First-principles data

Li(O$_{2}$)$_{4}$ (R-3m) was studied in r2SCAN+rVV10, where its magnetization equals 0.33 T and its DOS spin polarization at E$_{F}$ equals -100 %.
Within the study of adsorption in HSE06+D4 (starting from r2SCAN's structures), a (100)-oriented LuZnGaO$_{4}$ surface (C2/m) is found to have a HSE06+D4 adsorption energy of fluorine of 2.227 eV.
Within PBEsol, MgZnO$_{2}$ (P-6m2) (at 4.5 GPa) is found to have a wavenumber of the lowest-lying optical phonon at the Brillouin zone centre (negative if imaginary) of 199.4 cm^-1, an average κ$_{L}$ at 300 K of 33.21 W m⁻¹ K⁻¹, a κ$_{lat}$ ⊥ c at 300 K of 26.42 W m⁻¹ K⁻¹, a c-axis lattice thermal conductivity at 300 K of 46.77 W m⁻¹ K⁻¹ and a mean phonon thermal conductivity κ$_{ph}$ at 300 K, excluding phonon-isotope scattering of 34.84 W m⁻¹ K⁻¹.
Within r2SCAN, Hf$_{4}$Rh$_{7}$Si$_{6}$ (Im-3m) is found to have an electronic density of states N(E$_{F}$) with SO coupling of 0.31 per eV per atom and a cohesive energy per atom with spin-orbit coupling (SOC) of 6.27 eV per atom.
AgTaO3 (C2/m) was studied in r2SCAN+rVV10, where its density equals 8.05 g cm⁻³, its formation energy with respect to competing phases equals 25 meV/atom and its cohesive energy per atom equals 6.23 eV per atom. In the lab, AgTaO3 (perovskite type) shows a density of 9.244 g/cm³ (X-ray cell volume).
Within r2SCAN, Pd8Ga2Ge (C2/m) is found to have a Bader volume averaged over Pd sites of 16.5 Å^3, a Bader volume averaged over Ga sites of 11.1 Å^3 and a Bader volume averaged over Ge sites of 12.5 Å^3.
A neutral vacant S site (site 1 of 6) in Cd$_{4}$HgZnS$_{6}$ (P3m1) (36 atoms/cell) was studied in HSE06, where its theoretical maximum bandgap in the neighbourhood of the Fermi energy equals 1.709 eV and its theoretical HOMO-LUMO gap equals 1.709 eV.
Within HSE06 with spin–orbit coupling, n-type conduction in defect chalcopyrite ZnGa$_{2}$Te$_{4}$ (I-4) is found to have a (S²σ/τ)_max at T = 300 K of 10 ×10¹⁰ W/(m K² s), a (S²σ/τ)_max at T = 600 K of 35 ×10¹⁰ W/(m K² s) and a (S²σ/τ)_max at T = 900 K of 64 ×10¹⁰ W/(m K² s).